According to DFT (r2SCAN), LiSmTe<sub>2</sub> (lithium samarium telluride) (R-3m) has a density of states within about 0.4 eV of the Fermi level of 0.750 states/eV per atom, a spin polarisation near the Fermi level of 63.84 % and a largest spin moment on one atom of 5.153 μB.

At the MACE-MPA-0 (machine-learned potential) level, a gallium atom occupying an aluminum lattice site (site 1 of 6) in TaNb<sub>3</sub>Al<sub>12</sub> intermetallic (P2/m) (1 in 24) shows a substitution energy of 0.14 eV.